First-principles data

Compound  Space group  Method  Result
hexagonal TaNbC₂  P-6m2, No. 187  DFT (PBE)  unit-cell volume 52.78 Å³; number of atoms in the cell 4; volume per atom 13.20 Å³
rhombohedral LiLaRe₂O₆  R3, No. 146  HSE06 hybrid DFT  unit cell volume (hexagonal axes, 30 atoms) 352.5 Å³
ZrFeIrGa  F-43m  r2SCAN meta-GGA  conventional cell volume (16 atoms) 245.9 Å³
blue vitriol (CuSO₄·5H₂O)  -  PBE+D3  unit cell volume 363.3 Å³; number of formula units Z 2; volume per atom 8.650 Å³
β1-trinickel silicide  -  optB88-vdW  volume of the unit cell 43.20 Å³; number of atoms in the cell 4
PbCdSeTe  Amm2  SevenNet-l3i5 (machine-learned potential)  volume of the conventional unit cell 246.1 Å³; number of atoms in the cell 8
ZrN  P-62m  DFT-LDA  unit-cell volume 76.11 Å³; number of atoms in the cell 6
cubic Th₃Au₃Pb₄  I-43d, No. 220  r2SCAN meta-GGA  unit cell volume 1062 Å³; number of atoms in the cell 40
monoclinic CsHSe  P2₁/m, No. 11  HSE06 hybrid DFT  volume of the unit cell (Z = 2) 211.1 Å³
orthorhombic Sr₂AuO₃  Cmcm, No. 63  r2SCAN+rVV10  cell volume V (48 atoms) 753.1 Å³
monoclinic lutetium tantalate  P2/c, No. 13  PET-MAD-S 1.6 (machine-learned potential)  cell volume V (Z = 2) 141.7 Å³
rhombohedral GeBiSbTe₄  R3m, No. 160  rev-vdW-DF2  unit-cell volume (hexagonal axes) 668.7 Å³; number of atoms in the cell 21
trigonal AuAgCl₆  P312, No. 149  DFT-LDA  unit cell volume 171.8 Å³; number of atoms in the cell 8
cubic ZrTaRu₂  Fm-3m, No. 225  r2SCAN meta-GGA  unit cell volume 263.0 Å³; number of atoms in the cell 16
orthorhombic CaAlSi  Pnma, No. 62  r2SCAN meta-GGA  conventional cell volume 249.5 Å³; number of atoms in the cell 12
MgSn2Sb2  Cmc21  r2SCAN+rVV10  volume of the conventional unit cell 569.4 Å³; number of formula units Z 4
Ag6Cr2O9  Fm-3m  r2SCAN+U  unit cell volume (Z = 4) 967.6 Å³
Ti2Ni2GeSi3  Pm  MACE-MPA-0 (machine-learned potential)  volume of the unit cell 111.3 Å³; number of atoms in the cell 8
orthorhombic CsKFeGeTe₄  I222, No. 23  DFT (PBEsol)  unit cell volume (Z = 2) 537.5 Å³; volume per atom 33.59 Å³
orthorhombic BaCdCu₂O₄  Cmmm, No. 65  HISS  cell volume (Z = 2) 254.1 Å³
Y6As2TeS3  C2/m  r2SCAN meta-GGA  unit cell volume 566.9 Å³; number of formula units Z 2
tetragonal thorium tetrachloride  I4₁/amd, No. 141  r2SCAN+rVV10  unit cell volume (Z = 4) 540.0 Å³; volume per atom 27.00 Å³
monoclinic YPSe  P2₁/m, No. 11  r2SCAN meta-GGA  volume of the conventional unit cell 127.9 Å³; number of formula units Z 2; volume per atom 21.32 Å³
orthorhombic SrAu₂AlSn  Imm2, No. 44  HSE06 hybrid DFT  unit cell volume (10 atoms) 233.6 Å³